Rh<sub>3</sub>Al (I4/mmm), Pb incorporated on the Al sublattice, 1/8 substitution; DFT (PBEsol); substitution energy: 2.43 eV
Sn<sub>3</sub>Ge<sub>2</sub> (F222), Si incorporated on the Sn sublattice (site 2 of 3), 1/18 substitution; DFT-LDA (remark: doubtful: it includes the strain energy of another functional's geometry); substitution energy: 0.22 eV
Ca<sub>2</sub>MgPd<sub>3</sub>Sb<sub>4</sub> (P-4m2), Y incorporated on the Ca sublattice, 1/8 substitution; PET-OMat-S (machine-learned potential); substitution energy: 0.04 eV
tetragonal perovskite strontium hafnate, Re incorporated on the Sr sublattice, 1/6 substitution; vdW-DF-C09 (remark: doubtful: it includes the strain energy of another functional's geometry); substitution energy: 11.14 eV
LiAgAl2S4 (I-4), As substituting for S, 1 in 16; r2SCAN+D3(BJ)-ATM (remark: doubtful: it includes the strain energy of another functional's geometry); substitution energy: 2.85 eV
SrGaAlS4 (P4/nbm), Sn substituting for Al, 1 in 4; r2SCAN+rVV10; substitution energy: 3.74 eV
LaAuBi (P6<sub>3</sub>/mmc), In incorporated on the Au sublattice, 1/12 substitution; AM05 (remark: doubtful: it includes the strain energy of another functional's geometry); substitution energy: 1.31 eV
Ba4ZnIn2 (I4/mmm), Al substituting for In, 1 in 8; r2SCAN meta-GGA; substitution energy: 0.91 eV